Formula; Space group; Method; Result
MoZrN2; P4/nmm; DFT-PBEsol; cell volume V (Z = 2) 86.31 Å³
Ir2Pt3PdSi3; Amm2; MACE-MPA-0 (machine-learned potential); "volume of the unit cell 260.6 Å³; number of formula units Z 2"